DFT results

Within DFT (r2SCAN), orthorhombic Fe8Co3Pt2Ni3 [Amm2] (remark: another spin order may be lower) is found to have a total spin moment of 30.72 μB/formula unit. Within MS2, hexagonal Y3FeCu [P63/m] is found to have a total magnetic moment of 0.48 μB per formula unit. triclinic Ta48PdSi15 [P1] was studied in DFT (r2SCAN), where its magnetic moment per formula unit equals 0.00 μB. Within r²SCAN+rVV10, trigonal PbCdI3 [P-31m] is found to have a net magnetic moment of 0.00 μB per formula unit. Within DFT (r2SCAN), rhombohedral SrMg3Hf4O12 [R3] is found to have a net magnetic moment of 0.00 μB per formula unit. monoclinic MgTi2O2(PO4)2 [P21/c] was studied in DFT (r2SCAN), where its magnetic moment per formula unit equals 0.00 μB. LaCo2GeP [I4mm] was studied in DFT (r2SCAN), where its total magnetic moment equals 1.70 μB per formula unit. Within r²SCAN+U, tetragonal RbMn2Cl6 [I-4m2] is found to have a net magnetic moment of 9.0 μB per formula unit. Within DFT (r2SCAN), tetragonal GdIn [P4/mmm] is found to have a net magnetic moment of 0.00 μB/formula unit. tetragonal LiCoCrF6 [P42nm] was studied in r²SCAN+U, where its magnetic moment equals 0.00 μB per formula unit. tetragonal MnFeAu4Ga2 [P4/mmm] was studied in hybrid DFT (HSE06) (remark: another spin order may be lower), where its magnetic moment equals 7.71 μB/formula unit. Within DFT (r2SCAN), monoclinic Mg8CoGa2 [C2/m] is found to have a net moment per formula unit of 0.00 μB.